Computed values

According to r2SCAN meta-GGA, Ir-193 Mossbauer data on Al5AuIrLa in Imm2 has an Ir Mössbauer isomer shift with respect to iridium metal of 1.00 mm/s.